Sc6AsS4 (space group Cmcm) was studied in DFT (r2SCAN), where its unit-cell volume equals 816.2 Å³ and its number of atoms in the cell equals 44. tetragonal ZrSrO2S (space group P4mm, no. 99) was studied in DFT-PBEsol, where its conventional cell volume equals 90.02 Å³ and its number of atoms in the cell equals 5. tetragonal nickel zinc germanide Ni2ZnGe (space group P4/mmm, no. 123) was studied in rVV10, where its unit cell volume equals 50.46 Å³, its number of atoms in the cell equals 4 and its volume per atom equals 12.62 Å³. rhombohedral tin zinc telluride Sn4ZnTe5 (space group R-3m, no. 166) was studied in DFT (r2SCAN), where its unit cell volume (hexagonal axes, 30 atoms) equals 912.2 Å³. Within LAK, orthorhombic Nb3TaCN3 (space group Pmm2, no. 25) is found to have a volume of the conventional unit cell of 90.25 Å³ and a number of atoms in the cell of 8. FePd3Ni4 (space group I4/mmm) was studied in HISS, where its volume of the conventional unit cell equals 216.7 Å³ and its number of atoms in the cell equals 16. rock-salt lanthanum mononitride was studied in r2SCAN+rVV10, where its volume of the conventional unit cell equals 147.9 Å³ and its number of atoms in the cell equals 8. Within DFT (r2SCAN), ScTi3Co2 (space group Pmc21) is found to have a unit cell volume of 188.6 Å³, a number of formula units Z of 2 and a volume per atom of 15.72 Å³. Within PET-OMat-S (machine-learned potential), Fe6AlSnC2 (space group I4/mmm) is found to have a unit cell volume (Z = 2) of 216.1 Å³ and a volume per atom of 10.80 Å³. Within r2SCAN+rVV10, tetragonal cesium lithium zinc telluride CsLiZn2Te3 (space group P42/mmc, no. 131) is found to have a unit cell volume of 438.8 Å³ and a number of atoms in the cell of 14. Within PBEsol+U, tetragonal CuEuTeF (space group P4/nmm, no. 129) is found to have a cell volume V (Z = 2) of 157.8 Å³. Pd5Bi4 (space group Pmm2) was studied in DFT (r2SCAN), where its unit cell volume (Z = 1) equals 194.1 Å³. Within HISS+SOC, tetragonal La-Sc-Rh-Zn compound La2ScRhZn2 (space group I4/mmm, no. 139) is found to have a volume of the unit cell of 554.5 Å³ and a number of atoms in the cell of 24. rhombohedral nickel zirconium fluoride NiZrF6 (space group R-3, no. 148) was studied in r2SCAN+U, where its volume of the conventional unit cell (hexagonal axes, Z = 3) equals 343.9 Å³ and its volume per atom equals 14.33 Å³. Within rev-vdW-DF2, orthorhombic Ga2B2N3P (space group Pmm2, no. 25) is found to have a unit-cell volume (8 atoms) of 108.9 Å³. Within BEEF-vdW, B2 AuMg (space group Pm-3m) is found to have a unit cell volume (2 atoms) of 36.99 Å³. orthorhombic aluminum gallium arsenide AlGa2As3 (space group Imm2, no. 44) was studied in GFN1-xTB (tight binding), where its unit cell volume equals 278.6 Å³, its number of formula units Z equals 2 and its volume per atom equals 23.22 Å³. Ba2CaIrO6 (space group Fm-3m) was studied in DFT (r2SCAN), where its cell volume equals 586.0 Å³ and its number of formula units Z equals 4. Within PET-MAD-S 1.6 (machine-learned potential), trigonal Zn5CdS4Se2 (space group P3m1, no. 156) is found to have a volume of the conventional unit cell (Z = 1) of 258.0 Å³ and a volume per atom of 21.50 Å³. Within DFT (r2SCAN), Ag2Al2Se3Te (space group C2) (remark: doubtful: two programs disagree under PBEsol) is found to have a unit cell volume of 417.1 Å³ and a number of formula units Z of 2. trigonal magnesium germanium nitride (space group P3m1, no. 156) was studied in DFT-PBE, where its volume of the conventional unit cell (4 atoms) equals 50.57 Å³. orthorhombic BiPbO2Cl (space group Cmcm, no. 63) was studied in PBE0, where its volume of the conventional unit cell equals 396.4 Å³ and its number of formula units Z equals 4. Within MACE-MPA-0 (machine-learned potential), rhombohedral tantalum antimonide Ta3Sb2 (space group R-3m, no. 166) is found to have a cell volume (hexagonal axes, 30 atoms) of 618.8 Å³. orthorhombic Mn2Li11Br2Cl13 (space group Immm, no. 71) was studied in r2SCAN+U+rVV10, where its unit-cell volume equals 1052 Å³ and its number of atoms in the cell equals 56.